1. double perovskite Ba2ZnOsO6: r2SCAN Pugh's ratio B/G 2.34, P-wave velocity V_P 5.36 km s⁻¹, v_t 2.80 km s⁻¹, Debye velocity 3.13 km s⁻¹, Θ_D 394 K, minimum lattice thermal conductivity 1.1 W/m-K
2. tetragonal RuIr5Ga4 in P4/mmm, No. 123: r2SCAN (remark: metallic, and in good metals electrons carry most of the heat) Pugh's ratio B/G 2.59, P-wave velocity V_P 4.97 km s⁻¹, v_t 2.51 km s⁻¹, Debye velocity 2.81 km s⁻¹, Θ_D 348 K, minimum lattice thermal conductivity 0.96 W/m-K
3. ZrTiAs2Te2 in Imm2: r2SCAN (remark: metallic, and in good metals electrons carry most of the heat) Pugh's ratio B/G 1.29, P-wave velocity V_P 4.90 km s⁻¹, v_t 3.03 km s⁻¹, Debye velocity 3.34 km s⁻¹, Θ_D 357 K, minimum lattice thermal conductivity 0.78 W/m-K
4. Y3Rh2B2N3 in I4/mmm: r2SCAN (remark: metallic, and in good metals electrons carry most of the heat) Pugh's ratio B/G 1.93, P-wave velocity V_P 6.95 km s⁻¹, v_t 3.85 km s⁻¹, Debye velocity 4.29 km s⁻¹, Θ_D 541 K, minimum lattice thermal conductivity 1.5 W/m-K
5. hexagonal CaAg3Ga2 in P6/mmm, No. 191: r2SCAN (remark: metallic, and in good metals electrons carry most of the heat) Pugh's ratio B/G 2.28, P-wave velocity V_P 4.08 km s⁻¹, v_t 2.15 km s⁻¹, Debye velocity 2.40 km s⁻¹, Θ_D 264 K, minimum lattice thermal conductivity 0.64 W/m-K
6. monoclinic In2SnGeTe4 in P2/m, No. 10: r2SCAN+rVV10 (remark: metallic, and in good metals electrons carry most of the heat) Pugh's ratio B/G 2.47, P-wave velocity V_P 3.40 km s⁻¹, v_t 1.75 km s⁻¹, Debye velocity 1.95 km s⁻¹, Θ_D 189 K, minimum lattice thermal conductivity 0.40 W/m-K
7. AgBi2O4 in P4/ncc: r2SCAN Pugh's ratio B/G 2.87, P-wave velocity V_P 2.75 km s⁻¹, v_t 1.34 km s⁻¹, Debye velocity 1.51 km s⁻¹, Θ_D 175 K, minimum lattice thermal conductivity 0.46 W/m-K
8. monoclinic La3Al2I2 in C2/m, No. 12: r2SCAN+rVV10 (remark: metallic, and in good metals electrons carry most of the heat) Pugh's ratio B/G 1.75, P-wave velocity V_P 3.69 km s⁻¹, v_t 2.10 km s⁻¹, Debye velocity 2.34 km s⁻¹, Θ_D 218 K, minimum lattice thermal conductivity 0.43 W/m-K
9. orthorhombic TbGa in Cmcm, No. 63: r2SCAN (remark: metallic, and in good metals electrons carry most of the heat) Pugh's ratio B/G 1.56, P-wave velocity V_P 4.10 km s⁻¹, v_t 2.41 km s⁻¹, Debye velocity 2.68 km s⁻¹, Θ_D 276 K, minimum lattice thermal conductivity 0.60 W/m-K
10. hexagonal NiZn2Al in P6_3/mmc, No. 194: r2SCAN (remark: metallic, and in good metals electrons carry most of the heat) Pugh's ratio B/G 1.94, P-wave velocity V_P 5.63 km s⁻¹, v_t 3.11 km s⁻¹, Debye velocity 3.47 km s⁻¹, Θ_D 433 K, minimum lattice thermal conductivity 1.2 W/m-K
11. tetragonal La2Pt3AuGe4 in P-4m2, No. 115: r2SCAN (remark: metallic, and in good metals electrons carry most of the heat) Pugh's ratio B/G 2.90, P-wave velocity V_P 4.08 km s⁻¹, v_t 1.98 km s⁻¹, Debye velocity 2.23 km s⁻¹, Θ_D 245 K, minimum lattice thermal conductivity 0.61 W/m-K
12. Nd2BiN in P4/nmm: r2SCAN+rVV10 (remark: metallic, and in good metals electrons carry most of the heat) Pugh's ratio B/G 2.62, P-wave velocity V_P 3.57 km s⁻¹, v_t 1.80 km s⁻¹, Debye velocity 2.02 km s⁻¹, Θ_D 203 K, minimum lattice thermal conductivity 0.46 W/m-K
13. Zr2IrPt in Amm2: r2SCAN (remark: metallic, and in good metals electrons carry most of the heat) Pugh's ratio B/G 3.89, P-wave velocity V_P 4.38 km s⁻¹, v_t 1.92 km s⁻¹, Debye velocity 2.16 km s⁻¹, Θ_D 243 K, minimum lattice thermal conductivity 0.65 W/m-K
14. monoclinic La2ScTiO6 in P2_1/c, No. 14: r2SCAN+U Pugh's ratio B/G 2.96, P-wave velocity V_P 6.40 km s⁻¹, v_t 3.09 km s⁻¹, Debye velocity 3.47 km s⁻¹, Θ_D 440 K, minimum lattice thermal conductivity 1.3 W/m-K
15. Y2RhSb in P21/m: r2SCAN (remark: metallic, and in good metals electrons carry most of the heat) Pugh's ratio B/G 2.25, P-wave velocity V_P 4.40 km s⁻¹, v_t 2.33 km s⁻¹, Debye velocity 2.60 km s⁻¹, Θ_D 266 K, minimum lattice thermal conductivity 0.60 W/m-K
16. tetragonal NiCu8 in I4/mmm, No. 139: r2SCAN (remark: metallic, and in good metals electrons carry most of the heat) Pugh's ratio B/G 2.73, P-wave velocity V_P 5.25 km s⁻¹, v_t 2.60 km s⁻¹, Debye velocity 2.92 km s⁻¹, Θ_D 388 K, minimum lattice thermal conductivity 1.2 W/m-K